formula; space group; method; result
PbTiO3; Amm2; DFT (r2SCAN); "m_h* along the heaviest direction 0.88 m0; vertical energy spacing from the valence band edge to the next band below 1.69 eV; smallest vertical gap to the next band up among states near the conduction band edge 0.31 eV; minimum splitting between the top two valence bands near the VBM 1.58 eV"
Y4N2S3; C2/m; r2SCAN+rVV10; "m_h* along the heaviest direction 3.92 m0; vertical energy spacing from the valence band edge to the next band below 0.88 eV; smallest vertical gap to the next band up among states near the conduction band edge 1.09 eV; minimum splitting between the top two valence bands near the VBM 0.65 eV; limited electron DOS mass 1.36 m0"